compound  symmetry  case  method  result
intermetallic LaPdCu  C2/m, #12  -  r²SCAN  interband ε2 at 0.5 eV 53; interband ε2 at 0.75 eV 44; interband ε2 at 1 eV 36; interband ε2 at 1.25 eV 25; interband ε2 at 1.5 eV 19; interband ε2 at 2 eV 15
Zn2(BO3)(OH)  P21  electrons  r2SCAN + spin-orbit coupling  thermopower S with 1e+18 carriers/cm³ at 600 K -486 uV/K; thermopower S with 1e+19 carriers/cm³ at 600 K -291 uV/K; thermopower S with 1e+20 carriers/cm³ at 600 K -119 uV/K
K2AsH  Cmcm, #63  -  r2SCAN+rVV10  mean on-site force constant Φii of K 27 N/m; mean on-site force constant Φii of As 113 N/m; mean on-site force constant Φii of H 85 N/m
intermetallic IrAgNi2Al4  I4mm, #107  -  r2SCAN-L  formation enthalpy -0.50 eV/atom
intermetallic Ba2CaMg9  R-3m, #166  -  r²SCAN  occupation n_5p per Ba atom 6.0; Ba 5p-band center vs. EF (occupied states) -14.03 eV
HfRh3B  Pm-3m  -  r²SCAN  vL (polycrystal) 5.713 km/s; polycrystalline shear wave velocity 3.042 km/s; ΘD (elastic) 422.6 K
La4SnPTe2  P2/m  -  r2SCAN+rVV10  occupation n_5d per La atom 2.0; occupation n_4f per La atom 0.2; La 4f-band center vs. EF (occupied states) -1.98 eV; occupation n_5s per Sn atom 1.3; Sn 5s-band center vs. EF (occupied states) -6.85 eV; occupation n_5p per Sn atom 3.0
magnesium iron chromium oxide MgFeCrO4  Imma, #74  -  derived from the RPA on the spins' coupling (on r2SCAN+U's orbitals)  RPA stabilisation of the most favourable antiparallel state with respect to the ferromagnet 34 meV per magnetic atom